Simulation summary

monoclinic chromyl fluoride (CrO₂F₂) (P2₁/c), holes / r²SCAN + spin-orbit coupling (remark: The holes are so heavy that they may hop rather than move in bands, which the calculation assumes) / thermopower S with 1e+18 carriers/cm³ at 300 K 827 μV/K / thermopower S with 1e+19 carriers/cm³ at 300 K 628 μV/K / thermopower S with 1e+20 carriers/cm³ at 300 K 430 μV/K / thermopower S with 1e+21 carriers/cm³ at 300 K 230 μV/K